Simulation summary

formula  symmetry  functional  result
LaBa2TaO6  C2/m  DFT (PBEsol)  cell volume (Z = 2) 319.7 Å³
trigonal Sn2SiC  P3m1  HSE06 hybrid DFT  conventional cell volume 156.4 Å³; number of formula units Z 2